{"formula": "HfSnO4", "sg": "No. 13", "xc": "HSE06, on the structure from r2SCAN, of the electrons alone, at long wavelengths", "birefringence at the HSE06 level": 0.052, "HSE06 refractive index": 2.003}